Calculated properties

According to SevenNet-l3i5+D3(BJ) (machine-learned potential), C$_{6}$H$_{8}$Tl$_{2}$O$_{4}$ (#2) has an energy of formation of -0.34 eV/atom. According to r2SCAN+rVV10, KBiCuCl$_{6}$ (#5) has an energy of formation of -1.31 eV/atom. At the r2SCAN meta-GGA level, PrAgAl$_{2}$ (#166) shows an energy of formation of -0.45 eV/atom. According to vdW-DF-cx, Nb3WFe2 (P4/mmm) (spins ferromagnetic) (remark: doubtful: it includes the strain energy of another functional's geometry) has an energy of formation of -0.01 eV/atom.